orthorhombic Sc₂CoAgSn₂(011) (Pmc2₁), slab: large by RPBE → energy of adsorption of OOH (GGA-RPBE) 1.85 eV